DFT results

amorphous Ta59Ti31Hf10 oxide; r2SCAN with HSE06's shift (remark: a learned potential made the glass); calculated E_g (Tauc) 4.365 eV; index of refraction at 633 nm 2.182
amorphous Ge38Sb14Te48; r2SCAN with HSE06's shift (remark: a learned potential made the glass; this method failed a lab check: Tauc gap, between like materials); calculated E_g (Tauc) 0.395 eV
amorphous Al90Nb10 oxide; r2SCAN with HSE06's shift (remark: a learned potential made the glass); calculated E_g (Tauc) 4.388 eV; index of refraction at 633 nm 1.760
a-SiCaOxNy (Si:Ca = 63:37, O:N = 60:40); r2SCAN with HSE06's shift (remark: a learned potential made the glass); calculated E_g (Tauc) 5.116 eV; index of refraction at 633 nm 1.788
amorphous Al37Si36B27 oxide; r2SCAN with HSE06's shift (remark: a learned potential made the glass); calculated E_g (Tauc) 6.842 eV; index of refraction at 633 nm 1.506
a-Al0.81Hf0.19O1.595; r2SCAN with HSE06's shift (remark: a learned potential made the glass); calculated E_g (Tauc) 5.869 eV; index of refraction at 633 nm 1.769
a-Ge21Se21Te58; r2SCAN with HSE06's shift (remark: a learned potential made the glass; this method failed a lab check: Tauc gap, between like materials); calculated E_g (Tauc) 0.786 eV
amorphous Al81Ta14Nb5 oxide; r2SCAN with HSE06's shift (remark: a learned potential made the glass); calculated E_g (Tauc) 4.808 eV; index of refraction at 633 nm 1.808
amorphous Zr40Y27Hf24Ti9 oxide; r2SCAN with HSE06's shift (remark: a learned potential made the glass); calculated E_g (Tauc) 4.479 eV; index of refraction at 633 nm 2.115
amorphous Si59Ca18Mg15B8 oxynitride with 58% N; r2SCAN with HSE06's shift (remark: a learned potential made the glass); calculated E_g (Tauc) 4.793 eV; index of refraction at 633 nm 1.836
a-Sb33Se13Te54; r2SCAN with HSE06's shift (remark: a learned potential made the glass; this method failed a lab check: Tauc gap, between like materials); calculated E_g (Tauc) 0.688 eV
a-Hf0.75Si0.17Zr0.08O2; r2SCAN with HSE06's shift (remark: a learned potential made the glass); calculated E_g (Tauc) 5.597 eV; index of refraction at 633 nm 2.016